First-principles data

tetragonal AuPt3Ca2Ge4 (space group No. 115) by DFT-r2SCAN (remark: metallic, and in good metals electrons carry most of the heat) → Pugh's ratio B/G 4.57, vl 3.83 km/s, vt 1.57 km/s, average sound velocity 1.78 km/s, Debye temperature θD 198 K, lower limit of lattice thermal conductivity 0.54 W/(m·K)
tetragonal MnZnMg2O4 (space group No. 121) by r2SCAN+U → largest sphere-integrated spin magnetic moment 4.03 μ_B